First-principles data

Within r²SCAN+rVV10, Ac4N2Te2S (C2/m) is found to have an average atomic basin volume of actinium from Bader analysis of 25.9 Å3, an average atomic basin volume of nitrogen from Bader analysis of 18.3 Å3, an average atomic basin volume of tellurium from Bader analysis of 46.5 Å3 and an average atomic basin volume of sulfur from Bader analysis of 29.2 Å3.
Within r2SCAN meta-GGA, the lanthanum gold sulfide La6Au2S (P2_1/c, No. 14) is found to have a Fermi-level DOS projected onto La 5d orbitals (per eV per La atom) of 1.02, a Fermi-level DOS projected onto La 4f orbitals (per eV per La atom) of 0.12, a Fermi-level DOS projected onto Au 5d orbitals (per eV per Au atom) of 0.064 and a Fermi-level DOS projected onto S 3p orbitals (per eV per S atom) of 0.053.
the cesium osmium oxide Cs2OsO4 (Cmcm, No. 63) was studied in r²SCAN+rVV10, where its volume equals 23.9 Å³ per atom.
the Pd-Cu compound PdCu2 (C2/m, No. 12) (uniaxial strain ε = +1.2% along [100]) was studied in r2SCAN meta-GGA (remark: without LO-TO splitting), where its top zone-centre optical mode equals 240 cm-1.
the barium neodymium oxide BaNd2O4 (Pnma, No. 62) (T/K = 300) was studied in r2SCAN meta-GGA, where its 100 × F_cubic/F_harmonic at classical thermal displacements equals 17, its percent 4-phonon contribution to τ⁻¹ of heat-carrying phonons equals 11 and its percentage contribution of tunneling to thermal conductivity equals 15.
Within r2SCAN meta-GGA, the Ag-Zn-In compound Ag4ZnIn (C2/m, No. 12) is found to have an elastic stiffness constant C46 of 13.1 GPa.
pinchite (Hg5O4Cl2) was studied in r2SCAN meta-GGA, where its average electron effective mass equals 0.28 m_0.
Ge vacancy in GeSiS4 (I-4) was studied in r²SCAN with HSE06 band edges (remark: further charges may be stable), where its ZPL for capture of a valence-band hole (initial charge state -2) equals 2.49 eV, its lattice relaxation energy for hole capture by the -2 charge state equals 0.51 eV, its avg. phonon energy (h⁺ capture at q = -2) equals 37 meV, its classical NMP hole-capture barrier (initial charge state -2) equals 1.93 eV, its vertical emission energy for radiative hole capture by the -2 state equals 1.98 eV and its PL band width W(300 K) for hole capture by the -2 state equals 0.41 eV.
Within r²SCAN+rVV10, C6H9ClINO (P2_1/c, No. 14) is found to have a magnitude of the N quadrupole coupling constant of 1.39 MHz, a highest N NQR frequency of 1.26 MHz, a principal EFG component Vzz at the I site of 113 ×10²¹ V/m², an asymmetry parameter η of the I EFG tensor of 0.05, a magnitude of the I quadrupole coupling constant of 1886 MHz and a highest I NQR frequency of 566 MHz.
SmRh3Si2 (P6/mmm) was studied in r2SCAN meta-GGA, where its Fermi-level DOS projected onto Sm 5d orbitals (per eV per Sm atom) equals 0.24, its Fermi-level DOS projected onto Rh 4d orbitals (per eV per Rh atom) equals 0.20 and its Fermi-level DOS projected onto Si 3p orbitals (per eV per Si atom) equals 0.20.
CoNi2Cd3 (P4/mmm) was studied in DFT (PBEsol), where its minimum optical phonon frequency ω_min at the Γ point (imaginary modes negative) equals 100.4 cm-1.
Within r2SCAN meta-GGA, the thorium nickel arsenide ThNiAs (I4_1md, No. 109) is found to have an Im ε_inter at ħω = 0.5 eV of 24, an Im ε_inter at ħω = 0.75 eV of 26, an Im ε_inter at ħω = 1 eV of 21, an Im ε_inter at ħω = 1.25 eV of 24, an Im ε_inter at ħω = 1.5 eV of 17 and an Im ε_inter at ħω = 2 eV of 18.
Within r2SCAN meta-GGA, the Ba-Ca-Pt-Ga compound BaCaPtGa (R3m, No. 160) is found to have a near-Fermi-level density of states (DOS, window half-width ≈ 0.2 eV) of 0.909 states/eV per atom, a polarization-averaged intraband plasma energy of 3.497 eV, an ωp (basal plane) of 3.803 eV, a Drude plasma energy ħω_p along the c axis of 2.786 eV, an orientationally averaged ρλ figure of merit of 17.78 10⁻¹⁶ Ω m² and a basal-plane ρλ of 15.02 10⁻¹⁶ Ω m².
Within r²SCAN+rVV10, C10H22Br2N4O2 (P-1) is found to have a principal EFG component Vzz at the O site of -14.2 ×10²¹ V/m², an asymmetry parameter η of the O EFG tensor of 0.42, a magnitude of the O quadrupole coupling constant of 8.80 MHz, a highest O NQR frequency of 2.56 MHz, a principal EFG component Vzz at the Br site of 6.07 ×10²¹ V/m² and an asymmetry parameter η of the Br EFG tensor of 0.61.
Within r2SCAN meta-GGA, the zirconium zinc arsenide Zr6Zn23As (Fm-3m, No. 225) is found to have a Zr 4d electron count per atom (filled states) of 3.8, a centroid of the occupied Zr 4d PDOS (EF = 0) of -2.35 eV, a Zn 3d electron count per atom (filled states) of 10, a centroid of the occupied Zn 3d PDOS (EF = 0) of -7.92 eV, an As 4s electron count per atom (filled states) of 1.5 and a centroid of the occupied As 4s PDOS (EF = 0) of -12.19 eV.
Within r2SCAN meta-GGA, the Ag-Ga-Al compound AgGa5Al6 (C2/m, No. 12) (remark: metallic, and in good metals electrons carry most of the heat) is found to have a B/G ratio of 4.71, a compressional wave velocity of 4.38 km s⁻¹, a transverse sound velocity of 1.78 km s⁻¹, a vm of 2.02 km s⁻¹, a ΘD of 236 K and a minimum lattice contribution to the thermal conductivity of 0.68 W/m-K.